Calculated properties

formula, space group, functional, result
monoclinic RhNiLa2O6, C2/m, r2SCAN+U, hull distance 10 meV/atom; DOS(E_F) 0.08 per eV per atom; band value of the electronic specific heat coefficient 1.9 mJ/(mol K²); volumetric mass density 7.27 g cm⁻³
TiNbPd2, P4/mmm, DFT (r2SCAN), hull distance 69 meV/atom; cohesive energy of the solid 5.25 eV per atom; DOS(E_F) 0.87 per eV per atom; band value of the electronic specific heat coefficient 8.16 mJ/(mol K²); volumetric mass density 9.32 g cm⁻³